Computed values

Compound & Space group & Theory & Energy above hull (E_hull) [meV/atom] & Cohesive energy of the solid [eV atom⁻¹] & DOS at the Fermi level [per eV per atom] & Bare Sommerfeld coefficient [mJ/(mol K²)] & Mass per unit volume [g/cm^3] & Heat of formation with spin-orbit effects included [eV atom⁻¹] \\
\hline
Sn₂Rh₂Sc & Pmmn, No. 59 & DFT (r2SCAN) & 25 & 5.06 & 0.31 & 3.60 & 8.48 & -0.766 \\